First-principles data

[r2SCAN+U] monoclinic copper vanadium oxide CuV2O6 (C2) (remark: the magnetic order is undecided): net magnetic moment = 0.1 μB per atom
[r2SCAN+U] monoclinic calcium iron fluoride CaFeF5 (P2_1/c): rms displacement at 298 K (Ca, a) = 0.092 Å, rms displacement at 298 K (Ca, b) = 0.089 Å, rms displacement at 298 K (Ca, c) = 0.093 Å, rms displacement at 298 K (Fe, a) = 0.083 Å, rms displacement at 298 K (Fe, b) = 0.085 Å, rms displacement at 298 K (Fe, c) = 0.079 Å
[r2SCAN+rVV10] Ga2GeSb (I-42d): mean Bader basin volume (Ga) = 20.4 Å³, mean Bader basin volume (Ge) = 26.2 Å³, mean Bader basin volume (Sb) = 34.8 Å³
[r2SCAN] Pr2Pd2In (P4/mbm): shear modulus = 29.6 GPa, Young's modulus = 79.1 GPa, Poisson ratio = 0.34, density = 8.36 g/cm³, hydrostatic bulk modulus = 81.0 GPa, universal anisotropy index = 0.56